Simulation summary

Q: What does PBEsol give for Ir₄As₄TeS₃ (R3, no. 146)?
A: The cell volume V (hexagonal axes, 36 atoms) is 613.4 Å³.

Q: What does PBE give for Ho₅Tl₄ (P6₃/mcm, no. 193)?
A: The cell volume V (18 atoms) is 499.9 Å³.

Task: estimate the r2SCAN result for Ta₆GeBi (P4/nmm, no. 129).
Answer: cell volume V (Z = 2) 311.2 Å³

Task: estimate the PBEsol result for TeO2 (Fdd2) (remark: doubtful: it relaxed to a cell whose proportions differ from the given one's by over 8%).
Answer: cell volume V 373.4 Å³ and number of atoms in the cell 24

Q: What does PBE+SOC give for cubic diamond (carbon)?
A: The cell volume V is 46.45 Å³, the number of atoms in the cell is 8 and the volume per atom is 5.806 Å³.

Q: What does r2SCAN+U give for MnV2O7 (P21/m)?
A: The cell volume V is 227.8 Å³, the number of formula units Z is 2 and the volume per atom is 11.39 Å³.

Q: What does r2SCAN+D4 give for Zr2CI2 (R-3m)?
A: The cell volume V (hexagonal axes) is 350.9 Å³ and the number of atoms in the cell is 15.

Task: estimate the r2SCAN+U result for trivanadium pentoxide (P-1, no. 2).
Answer: cell volume V (16 atoms) 164.8 Å³